First-principles data

formula & space group & case & theory & longitudinal sound speed in the polycrystalline material [km s⁻¹] & transverse wave speed c$_{T}$ in a polycrystalline solid [km s⁻¹] & Debye temperature Θ$_{D}$ from the average sound velocity [K] \\
\hline
Ti$_{6}$RuTeSe & No. 189 & - & DFT-PBEsol & 5.819 & 3.098 & 404.8 \\
Ca$_{3}$MgAg$_{5}$La$_{3}$ & No. 44 & - & DFT-PBEsol & 3.568 & 1.829 & 206.1 \\
MoCd$_{4}$ & No. 229 & - & MACE-MPA-0 (machine-learned potential) & 3.464 & 1.829 & 202.3 \\
HfNb$_{3}$P$_{4}$ & No. 221 & - & PET-OMAD-S (machine-learned potential) & 5.672 & 2.712 & 358.3 \\
LaAgSn & No. 216 & - & PET-OMAD-S (machine-learned potential) & 3.450 & 1.489 & 166.1 \\
LiCu$_{2}$Si & No. 225 & under 15 GPa & PET-OMAD-S (machine-learned potential) & 6.436 & 3.310 & 507.5 \\
In3Ga5NAs7 & P1 & - & PET-OMat-S (machine-learned potential) & 4.003 & 2.211 & 261.0 \\
full-Heusler FeCo$_{2}$Ge & - & - & PET-OMat-S (machine-learned potential) & 5.388 & 2.694 & 395.3 \\
KNbO$_{3}$ (potassium niobate) & No. 221 & - & DFT-r2SCAN & 8.800 & 5.176 & 730.8 \\
cubic calcium fluosilicate & Fm-3m & - & PET-MAD-S 1.6 (machine-learned potential) & 6.580 & 3.366 & 452.6 \\